Calculated properties

Formula  Symmetry  Case  measured  Functional  Remark  Result
orthorhombic Al2YLa  Amm2, orthorhombic  -  -  DFT (r2SCAN)  -  energy above hull (E_hull) 49 meV/atom; cohesive energy per atom 4.23 eV atom⁻¹; DOS at the Fermi level 0.70 per eV per atom; bare electronic specific heat coefficient γ 6.56 mJ/(mol K²); D_calc 4.19 g/cm³
trigonal Ni2SrF6  P-31m, trigonal  -  -  r2SCAN+U  -  S_vib at 50 K 18.9 J/(mol K); S_vib at 100 K 63.0 J/(mol K); S_vib at 200 K 153.9 J/(mol K); S_vib at 298 K 225.9 J/(mol K); S_vib at 600 K 369.9 J/(mol K); S_vib at 1000 K 482.4 J/(mol K)
V6CN2  P-31m  -  -  PBEsol+DMFT  -  electronic specific-heat coefficient γ 14.697 mJ/(mol K²)
SrPdZnGa2  I-4m2  -  -  DFT (r2SCAN)  -  energy above hull (E_hull) 41 meV/atom; cohesive energy per atom 3.17 eV atom⁻¹; DOS at the Fermi level 0.54 per eV per atom; bare electronic specific heat coefficient γ 6.40 mJ/(mol K²); D_calc 6.55 g/cm³
hexagonal V2NP  P63/mmc, hexagonal  -  -  PBEsol+DMFT  -  electronic specific-heat coefficient γ 8.324 mJ/(mol K²)
Ag3FeCl2F6  C2/m  -  -  r2SCAN+U  -  energy above hull (E_hull) 57 meV/atom; DOS at the Fermi level 0.20 per eV per atom; bare electronic specific heat coefficient γ 5.6 mJ/(mol K²); D_calc 4.85 g/cm³
triclinic AlAu4Ag5  P-1, triclinic  -  -  DFT (r2SCAN)  -  energy above hull (E_hull) 33 meV/atom; cohesive energy per atom 3.27 eV atom⁻¹; DOS at the Fermi level 0.26 per eV per atom; bare electronic specific heat coefficient γ 6.1 mJ/(mol K²); D_calc 13.14 g/cm³; formation energy E_f calculated with spin–orbit coupling (SOC) -0.110 eV atom⁻¹
TaNb2Au3  P4/mmm  -  -  PBEsol+DMFT  -  electronic specific-heat coefficient γ 12.714 mJ/(mol K²)
ε-Cu3Sb  Pmmn  -  Cu3Sb (phase not stated): formation enthalpy = -2.5 kcal/mol (298 K)  DFT (r2SCAN)  -  energy above hull (E_hull) 101 meV/atom; cohesive energy per atom 3.46 eV atom⁻¹; DOS at the Fermi level 0.26 per eV per atom; bare electronic specific heat coefficient γ 2.44 mJ/(mol K²); D_calc 8.88 g/cm³; formation energy E_f calculated with spin–orbit coupling (SOC) 0.104 eV atom⁻¹
rhombohedral (CH6N3)(BF4)  R3m, rhombohedral  -  -  r2SCAN+rVV10  -  heat capacity at constant volume (50 K) 48 J/(mol K); heat capacity at constant volume (100 K) 86 J/(mol K); heat capacity at constant volume (200 K) 138 J/(mol K); heat capacity at constant volume (298 K) 180 J/(mol K); heat capacity at constant volume (600 K) 255 J/(mol K); heat capacity at constant volume (1000 K) 300 J/(mol K)
W2MoCrN4  P-6m2  -  -  PBEsol+DMFT  -  electronic specific-heat coefficient γ 15.480 mJ/(mol K²)
orthorhombic Bi2Pd3P  Cmcm, orthorhombic  -  -  DFT (r2SCAN)  -  energy above hull (E_hull) 102 meV/atom; cohesive energy per atom 3.64 eV atom⁻¹; DOS at the Fermi level 0.54 per eV per atom; bare electronic specific heat coefficient γ 7.68 mJ/(mol K²); D_calc 10.15 g/cm³; formation energy E_f calculated with spin–orbit coupling (SOC) -0.239 eV atom⁻¹
hexagonal Ga2CaSrSi2  P63/mmc, hexagonal  -  -  DFT (r2SCAN)  -  energy above hull (E_hull) 7 meV/atom; cohesive energy per atom 3.69 eV atom⁻¹; DOS at the Fermi level 0.34 per eV per atom; bare electronic specific heat coefficient γ 4.80 mJ/(mol K²); D_calc 3.94 g/cm³
tetragonal CoTa2  I4/mcm, tetragonal  -3% biaxial strain in the (001) plane  -  PBEsol+DMFT  -  electronic specific-heat coefficient γ 6.573 mJ/(mol K²)
NiAs-type CrSb  P63/mmc, hexagonal  -  -  DFT (r2SCAN)  -  S_vib at 50 K 6.6 J/(mol K); S_vib at 100 K 22.6 J/(mol K); S_vib at 200 K 49.6 J/(mol K); S_vib at 298 K 67.8 J/(mol K); S_vib at 600 K 101.6 J/(mol K); S_vib at 1000 K 127.0 J/(mol K)
monoclinic PdNi3Zr2HfAs4  Pm, monoclinic  -  -  DFT (r2SCAN)  -  energy above hull (E_hull) 47 meV/atom; cohesive energy per atom 5.13 eV atom⁻¹; DOS at the Fermi level 0.16 per eV per atom; bare electronic specific heat coefficient γ 4.1 mJ/(mol K²); D_calc 8.62 g/cm³; formation energy E_f calculated with spin–orbit coupling (SOC) -0.835 eV atom⁻¹
ZrTi2Ni3PdAs4  Pm  -  -  DFT (r2SCAN)  -  energy above hull (E_hull) 36 meV/atom; cohesive energy per atom 4.83 eV atom⁻¹; DOS at the Fermi level 0.21 per eV per atom; bare electronic specific heat coefficient γ 5.4 mJ/(mol K²); D_calc 7.43 g/cm³
orthorhombic ZnPt6Ni5  Cmmm, orthorhombic  -  -  DFT (r2SCAN)  -  energy above hull (E_hull) 7 meV/atom; cohesive energy per atom 5.11 eV atom⁻¹; DOS at the Fermi level 0.81 per eV per atom; bare electronic specific heat coefficient γ 23.0 mJ/(mol K²); D_calc 15.91 g/cm³; formation energy E_f calculated with spin–orbit coupling (SOC) -0.196 eV atom⁻¹
rhombohedral NiNaRb2Br6  R-3m, rhombohedral  -  -  r2SCAN+U+rVV10  -  energy above hull (E_hull) 91 meV/atom; DOS at the Fermi level 0.53 per eV per atom; bare electronic specific heat coefficient γ 12.5 mJ/(mol K²); D_calc 4.07 g/cm³
amorphous 31.2In2O3–25Ga2O3–43.8ZnO (mol%)  -  -  -  r2SCAN+rVV10  a learned potential made the glass  S_vib at T = 300 K 2.61 k_B per atom; zero-point energy per atom 62.8 meV/atom
MnAl2SeS3  P1  -  -  DFT (r2SCAN)  -  heat capacity at constant volume (50 K) 37.1 J/(mol K); heat capacity at constant volume (100 K) 81.2 J/(mol K); heat capacity at constant volume (200 K) 131.6 J/(mol K); heat capacity at constant volume (298 K) 151.9 J/(mol K); heat capacity at constant volume (600 K) 168.0 J/(mol K); heat capacity at constant volume (1000 K) 172.2 J/(mol K)
YRe2  P63/mmc  -  formation enthalpy = -32.45 kcal/mol (298 K)  DFT (r2SCAN)  -  energy above hull (E_hull) 0.0 meV/atom; cohesive energy per atom 6.63 eV atom⁻¹; DOS at the Fermi level 0.71 per eV per atom; bare electronic specific heat coefficient γ 5.01 mJ/(mol K²); D_calc 13.75 g/cm³; formation energy E_f calculated with spin–orbit coupling (SOC) -0.233 eV atom⁻¹
tetragonal CrZrB  P4/nmm, tetragonal  -  -  DFT (r2SCAN)  -  energy above hull (E_hull) 136 meV/atom; cohesive energy per atom 5.52 eV atom⁻¹; DOS at the Fermi level 0.58 per eV per atom; bare electronic specific heat coefficient γ 4.08 mJ/(mol K²); D_calc 6.64 g/cm³
hexagonal Ru19La5P12  P-62m, hexagonal  -  -  DFT (r2SCAN)  -  energy above hull (E_hull) 4 meV/atom; cohesive energy per atom 5.89 eV atom⁻¹; DOS at the Fermi level 0.48 per eV per atom; bare electronic specific heat coefficient γ 40.3 mJ/(mol K²); D_calc 8.92 g/cm³